Simulation summary

When PrBi8Fe7(BO3)16 in R3 is calculated with r2SCAN+U, the unit cell volume (hexagonal axes) is 2671 Å³ and the number of atoms in the cell is 240.